First-principles data

When Zr2CBi (space group P63/mmc) is calculated with a learned potential, on slabs that it relaxed and DFT didn't, the mean surface energy of the equilibrium shape, from slabs that a learned potential relaxed and DFT didn't is 1.57 J/m², the share of the equilibrium shape on its main form of face, from slabs that a learned potential relaxed and DFT didn't is 39 %, the flatness of the equilibrium shape, from slabs that a learned potential relaxed and DFT didn't is 1.234, the elongation of the equilibrium shape, from slabs that a learned potential relaxed and DFT didn't is 1 and the sphericity of the equilibrium shape, from slabs that a learned potential relaxed and DFT didn't is 0.94.

When K2MgZnF6 (space group #123) is calculated with a learned potential, on slabs that it relaxed and DFT didn't, the mean surface energy of the equilibrium shape, from slabs that a learned potential relaxed and DFT didn't is 0.62 J/m², the share of the equilibrium shape on its main form of face, from slabs that a learned potential relaxed and DFT didn't is 61 %, the flatness of the equilibrium shape, from slabs that a learned potential relaxed and DFT didn't is 1.02, the elongation of the equilibrium shape, from slabs that a learned potential relaxed and DFT didn't is 1 and the sphericity of the equilibrium shape, from slabs that a learned potential relaxed and DFT didn't is 0.852.